{"formula": "hexagonal Ti3AuN", "sg": "P6_3/mmc", "xc": "PBEsol+DMFT", "calculated band gap [eV]": 0.00}
{"formula": "monoclinic Fe3CoNi6(010) surface", "sg": "P2_1/m", "case": "6.0 Å film", "xc": "DFT-PBEsol", "density of states within about 0.2 eV of the Fermi level [states/eV per atom]": 1.043, "spin polarisation near the Fermi level [%]": -69.79, "largest spin moment on one atom [μB]": 2.888}
{"formula": "orthorhombic Ti3Cu5", "sg": "Fmmm", "xc": "DFT-r2SCAN", "plasma frequency [eV]": 3.44, "rms Fermi velocity [×10⁵ m/s]": 2.89, "resistivity times mean free path [×10⁻¹⁶ Ω m²]": 13.7, "lowest plasma frequency [eV]": 2.81, "highest plasma frequency [eV]": 3.78, "resistivity times mean free path along best axis [×10⁻¹⁶ Ω m²]": 12.1}
{"formula": "monoclinic Pd4B", "sg": "C2/c", "xc": "the RPA on the bulk modulus (on r²SCAN's orbitals)", "bulk modulus by the RPA [GPa]": 183}
{"formula": "Cu(H2PO2)2", "sg": "Pbca", "xc": "r²SCAN+rVV10", "energy above hull [meV/atom]": 176, "cohesive energy [eV/atom]": 3.95, "density [g/cm³]": 2.84}
{"formula": "cubic MoGa4", "sg": "Im-3m", "xc": "DFT-r2SCAN", "nearest neighbours (Mo–Ga) [Å]": 2.53}
{"formula": "rhombohedral SrAl2As2O7", "sg": "R32", "xc": "DFT-r2SCAN", "mean Bader basin volume (Sr) [Å³]": 18.3, "mean Bader basin volume (Al) [Å³]": 3.5, "mean Bader basin volume (As) [Å³]": 18.9, "mean Bader basin volume (O) [Å³]": 17.3}
{"formula": "cubic TiCoNiAl", "sg": "F-43m", "case": "Pt_Co center, 1 in 8", "xc": "DFT-r2SCAN", "remark": "doubtful: the cells may be in different spin or electronic states, so their differences needn't come from the stated change", "substitution energy [eV]": -2.92}
{"formula": "chalcopyrite MgGeAs2(100)/chalcopyrite MgGeP2(100) interface, fit 3", "xc": "r²SCAN+rVV10 with dielectric-dependent hybrid r²SCAN band edges", "remark": "not checked against measurements", "valence offset (film less substrate) [eV]": 0.50, "conduction offset (film less substrate) [eV]": -0.08}
{"formula": "Ca2LaYAl4Si4", "sg": "C2/m", "xc": "BEEF-vdW", "remark": "doubtful: it includes the strain energy of another functional's geometry", "energy of mixing from CaLaAl2Si2 and CaYAl2Si2 in the P-3m1 structure [meV/atom]": 6.135}
{"formula": "orthorhombic Sr2TbCu2GaO7", "sg": "Ima2", "xc": "DFT-r2SCAN", "mean spins with what they induce (Cu) [μB]": 0.63}
{"formula": "rhombohedral Tl2MgHfO6", "sg": "R3", "xc": "DFT-r2SCAN", "energy above hull [meV/atom]": 58, "cohesive energy [eV/atom]": 5.00, "density [g/cm³]": 9.28, "formation energy with spin-orbit coupling [eV/atom]": -2.050}